{"compound": "FrCdI2Cl", "space_group": "P4/mmm", "method": "LDA+SOC", "unit cell volume (5 atoms) [Å³]": 175.3}
{"compound": "RbAuI3", "space_group": "C2/m", "method": "r²SCAN+D4", "unit cell volume [Å³]": 816.4, "number of formula units Z": 4}